Computed values

We ran DFT (PBEsol) on trigonal HfTi₂C₃ (hafnium titanium carbide) in P3̄m1, #164 and found that its elastic constant C33 is 480.1 GPa, its elastic constant C44 is 195.0 GPa, its Drude plasma energy (mean over directions) is 3.591 eV, its Drude plasma energy (in the basal plane) is 3.512 eV, its Drude plasma energy (along c) is 3.744 eV and its resistivity times mean free path, ρλ (mean over directions) is 24.19 10⁻¹⁶ Ω m². When rhombohedral GeAsTe in R3̄m, #166 is calculated with r²SCANh, the density is 5.77 g/cm³. When tetragonal Cu₂GaAlS₄ (copper gallium aluminum sulfide) in I4̄, #82 is calculated with r²SCAN, of the electrons alone, the refractive index is 2.580 and the birefringence is 0.013. When the (001) facet of tetragonal Ba₃Sc₂O₅Cl₂ in I4/mmm, #139 is calculated with r²SCAN+rVV10, the surface semilocal ionisation energy is 5.77 eV and the surface semilocal electron affinity is 1.59 eV. When orthorhombic titanium trialuminide in Cmmm, #65 is calculated with DFT (PBEsol), the density of states within about 0.2 eV of the Fermi level is 0.550 states/eV per atom, the mean Fermi velocity is 4.454 10⁵ m/s, the shear modulus (Hill average) is 59.29 GPa, the Young's modulus (Hill average) is 149.7 GPa, the Poisson's ratio (Hill average) is 0.263 and the longitudinal speed of sound in a polycrystal is 7.401 km/s. Experiment gives TiAl3 (I4/mmm) a Poisson's ratio of 0.18. Experiment gives TiAl3 (tI8, I4/mmm) a shear modulus of 93 GPa (polycrystal, average of single-crystal constants). Experiment gives TiAl3 (I4/mmm) a Young's modulus of 215 GPa. We ran r²SCAN+rVV10 on monoclinic thallium antimony disulfide in P2₁/m, #11 and found that its density is 6.32 g/cm³ and its cohesive energy is 3.23 eV/atom. In experiments on TlSbS2 (weissbergite, P-1), the density is 5.79 g/cm³. We ran PBEsol on HSE06 bands with spin–orbit coupling on trigonal BeZnS₂ (beryllium zinc sulfide) in P3m1, #156 and found that its hole mobility at 300 K (in the basal plane) is 60.47 cm²/(V s), its hole mobility at 300 K (along c) is 36.63 cm²/(V s), its hole mobility at 300 K (in the strained plane, on average) is 60.47 cm²/(V s) and its hole mobility at 300 K (normal to the strained plane) is 36.63 cm²/(V s). We ran r2SCAN meta-GGA on SrFe2AsP in I4mm and found that its density is 5.37 g/cm³, its energy above competing phases is 5 meV/atom, its cohesive energy is 4.19 eV/atom and its states at Fermi level is 0.10 per eV per atom. When perovskite scandium chromite is calculated with r2SCAN meta-GGA, the magnetic moment is 0.0 μB per atom. When tetragonal YScInN₃ (yttrium scandium indium nitride) in I4mm, #107 is calculated with r²SCAN+rVV10, the volume is 13 Å³ per atom. We ran DFT (PBEsol) on In3Sn in I4/mmm and found that its volume is 26 Å³ per atom. When orthorhombic CsMnHfAsS₂ in Cmcm, #63 is calculated with r2SCAN meta-GGA, the formation energy is -1.3 eV per atom.